Calculated properties

## Ba2Ir2As2N (P-1, triclinic)
DFT-r2SCAN results
elastic constant C24: 5.0 GPa
elastic constant C25: 6.3 GPa
elastic constant C26: -20.9 GPa
elastic constant C34: 3.6 GPa
elastic constant C35: 0.2 GPa
elastic constant C36: 7.6 GPa

## Y2ScZrSb4 (P2/m, monoclinic)
r²SCAN+rVV10 results
elastic constant C44: 63.6 GPa
elastic constant C55: 64.0 GPa
elastic constant C66: 46.2 GPa
elastic constant C15: -24.8 GPa
elastic constant C25: 24.6 GPa
elastic constant C35: -0.4 GPa